Calculated properties

Calculations on the Pt/BeTe(001) interface with DFT (r2SCAN) yield an interfacial energy of -0.762 J/m².
With DFT (r2SCAN), we obtain for the LaSi/SiGe(110) interface an interfacial energy of 0.164 J/m².
With DFT (r2SCAN), we obtain for the Lu/diamond(111) interface an interfacial energy of 1.81 J/m².
With DFT (r2SCAN), we obtain for the Ni₂Si/Si(001) interface, with Ti segregation an interfacial energy of 0.75 J/m².
With DFT (r2SCAN), we obtain for the Sr/InAlAs₂(001) interface an interfacial energy of -2.90 J/m².
With DFT (r2SCAN), we obtain for the YPb₃/ZnO(10-10) interface an interfacial energy of -2.47 J/m².
With DFT (r2SCAN), we obtain for Hf2Pd on ZnSe(001) an interfacial energy of -0.01 J/m².
With DFT (r2SCAN), we obtain for the ScSi/Si(110) interface, with Be segregation an interfacial energy of 1.02 J/m².
Calculations on the LaB₆/Ga₂AsP(110) interface with DFT (r2SCAN) yield an interfacial energy of 1.40 J/m².
Calculations on ZrSi2 on ZnS(110) with DFT (r2SCAN) yield an interfacial energy of 0.15 J/m².
Calculations on TaB2 on InGaAs2(110) with DFT (r2SCAN) yield an interfacial energy of 1.38 J/m².
Calculations on the YSn₃/AlN(000-1) interface with DFT (r2SCAN) yield an interfacial energy of 0.95 J/m².
Calculations on Ti2Pd3 on ZnO(10-10) with DFT (r2SCAN) yield an interfacial energy of -0.59 J/m².
Calculations on the TiSe/Si(001) interface with DFT (r2SCAN) yield an interfacial energy of 1.20 J/m².
Calculations on the Bi/GaP(110) interface with DFT (r2SCAN) yield an interfacial energy of 0.81 J/m².
Calculations on the ZrRu/CdTe(001) interface with DFT (r2SCAN) yield an interfacial energy of 0.66 J/m².
Calculations on TaSi2 on Si(110), with segregated B with DFT (r2SCAN) yield an interfacial energy of 1.58 J/m².
Calculations on the Ru₂Si/Ga₂AsP(001) interface with DFT (r2SCAN) yield an interfacial energy of 0.97 J/m².
With DFT (r2SCAN), we obtain for the NiSi₂/Si(110) interface, with Cl segregation an interfacial energy of 0.80 J/m².
Calculations on Gd on InP(001) with DFT (r2SCAN) yield an interfacial energy of -3.08 J/m².
Calculations on TiSi2 on Si(001), with segregated P with DFT (r2SCAN) yield an interfacial energy of 1.38 J/m².
With DFT (r2SCAN), we obtain for the Ti/ZnS(001) interface an interfacial energy of -1.67 J/m².
Calculations on the Nb₃Te₄/ZnS(001) interface with DFT (r2SCAN) yield an interfacial energy of 0.79 J/m².
With DFT (r2SCAN), we obtain for the ScRe₂/O-terminated diamond(001) interface an interfacial energy of -4.25 J/m².